First-principles data

r2SCAN+rVV10 run on triclinic Am2(C2O4)3·6H2O in #2 finished: depth of the opposite-spin VBM below the overall VBM = 1.62 eV, energy separation between the spin-up and spin-down conduction band minima = 1.40 eV
r2SCAN+rVV10 run on trigonal TcNaRbCl6 in #163 finished: chlorine electric field gradient (Vzz) = 15.4 ×10²¹ V/m², Cl-site field-gradient asymmetry parameter = 0.09, abs(CQ) for Cl = 30.5 MHz, highest NQR transition frequency for Cl = 15.3 MHz
r2SCAN run on trigonal ordered AgIn0.5Al0.5O2 in #164, 300 K finished: median mean free path of heat carriers = 40 nm, median group speed of heat-conducting phonon modes = 3.3 km s⁻¹, median relaxation time τ of the heat carriers = 13 ps
r2SCAN run on tetragonal Ga4Mg3Ca in #123 finished: plasma frequency ωp = 6.51 eV, square root of the mean-square Fermi velocity = 10.4 ×10⁵ m/s, λ × ρ0 = 12.8 ×10⁻¹⁶ Ω m², lowest plasma frequency ωp = 6.16 eV, largest intraband plasma frequency = 6.67 eV, ρ × λ (best axis) = 12.8 ×10⁻¹⁶ Ω m²